Simulation summary

PBEsol run on MgLa2HfO6 (magnesium lanthanum hafnium oxide) (space group C2/m, #12) finished: unit-cell volume = 258.7 Å³, number of formula units Z = 2, volume per atom = 12.93 Å³
PBEsol run on CuIn2O4 (copper indium oxide) (space group Fd-3m, #227) finished: unit cell volume (56 atoms) = 710.3 Å³
PBEsol run on Cs3Ag2Cl (cesium silver chloride) (space group P4/mmm, #123) finished: cell volume = 227.1 Å³, number of formula units Z = 1, volume per atom = 37.86 Å³
PBEsol run on Cu2ZnSnSe4 (space group I-42m) finished: conventional cell volume = 362.4 Å³, number of atoms in the cell = 16, volume per atom = 22.65 Å³
r2SCAN run on Mo2NiB2 (space group P4/mbm) finished: cell volume = 102.7 Å³, number of atoms in the cell = 10
r²SCAN+rVV10 run on Ta2Se (tantalum selenide) (space group P4/nmm, #129) finished: volume of the unit cell = 113.2 Å³, number of atoms in the cell = 6
r2SCAN run on intermetallic Ni5Zn2Ga (space group I4/mmm, #139) finished: unit cell volume = 180.8 Å³, number of atoms in the cell = 16
HSE06 run on intermetallic Fe4Pt3Ni (space group Pmmm, #47) finished: cell volume V (Z = 1) = 109.6 Å³
MACE-MPA-0 (machine-learned potential) run on intermetallic W2MoPt (space group R-3m, #166) finished: unit cell volume (hexagonal axes, Z = 3) = 191.6 Å³
r²SCAN+D3(BJ)-ATM run on Ti2Se3 (titanium selenide) (space group R-3c, #167) finished: volume of the conventional unit cell (hexagonal axes) = 611.3 Å³, number of atoms in the cell = 30
CHGNet 0.3.0+D3(BJ) (machine-learned potential) run on Mo2SeTe3 (space group P3m1, #156) finished: volume of the conventional unit cell = 138.9 Å³, number of atoms in the cell = 6
r2SCAN run on NaLiSn2S4 (space group Fmm2) finished: unit cell volume = 713.9 Å³, number of formula units Z = 4
MACE-MPA-0 (machine-learned potential) run on BiRuO3 (bismuth ruthenium oxide) (space group R3c, #161) finished: unit cell volume (hexagonal axes) = 383.4 Å³, number of atoms in the cell = 30, volume per atom = 12.78 Å³
PBEsol run on intermetallic Hf2ZrTa3Fe6 (space group Cmmm, #65) finished: volume of the conventional unit cell = 346.3 Å³, number of formula units Z = 2, volume per atom = 14.43 Å³
SevenNet-0 (machine-learned potential) run on In3Al3SbP2As3 (space group P31m, #157) finished: volume of the conventional unit cell (Z = 1) = 315.6 Å³
PET-OMat-S+D3(BJ) (machine-learned potential) run on Zr2TiS3Se3 (space group R3, #146) finished: unit cell volume (hexagonal axes, Z = 3) = 593.0 Å³
HSE06 run on Ca2ZnSb2 (calcium zinc antimonide) (space group C2/m, #12) finished: volume of the conventional unit cell (20 atoms) = 553.0 Å³
r2SCAN run on intermetallic RuNiAgAl2 (space group I4mm, #107) finished: unit-cell volume (Z = 2) = 135.9 Å³
r2SCAN run on NaBaAgHfS4 (space group P-42c, #112) finished: conventional cell volume = 412.7 Å³, number of atoms in the cell = 16
PBE run on CsCl-type YMg finished: volume of the unit cell (Z = 1) = 54.98 Å³
PBE+D3(BJ) run on WMo3S4Se4 (space group Pm, #6) finished: conventional cell volume (12 atoms) = 223.1 Å³
HSE06 run on NaMnF3 (space group Pnma) finished: conventional cell volume (20 atoms) = 256.6 Å³
r2SCAN run on V2Pt9In (space group P4/mmm) finished: conventional cell volume (12 atoms) = 183.0 Å³
r2SCAN run on Cr2FeRuN (chromium iron ruthenium nitride) (space group P4/mmm, #123) finished: volume of the conventional unit cell = 52.85 Å³, number of formula units Z = 1
r2SCAN run on intermetallic V7Ru (space group I4/mmm, #139) finished: volume of the conventional unit cell = 211.4 Å³, number of formula units Z = 2
r2SCAN run on Nb3C2 (niobium carbide) (space group P63/mmc, #194) finished: cell volume (10 atoms) = 134.3 Å³
GFN1-xTB (tight binding) run on Nb2Mo2S3Se5 (space group P3m1, #156) finished: cell volume V = 216.2 Å³, number of atoms in the cell = 12
r2SCAN run on Ra2SrCaBr8 (radium strontium calcium bromide) (space group C2/m, #12) finished: unit cell volume (24 atoms) = 876.9 Å³
PBEsol run on Li3AgIn2Cl6 (space group C2) finished: unit cell volume = 535.3 Å³, number of formula units Z = 2
MACE-MPA-0 (machine-learned potential) run on rutile OsO2 finished: unit cell volume (Z = 2) = 65.24 Å³
PBEsol run on intermetallic Zr2CuAl8 (space group P4/mmm, #123) finished: cell volume V = 182.5 Å³, number of atoms in the cell = 11
r2SCAN run on Na2Cr3As3 (sodium chromium arsenide) (space group Pm, #6) finished: conventional cell volume (Z = 2) = 327.0 Å³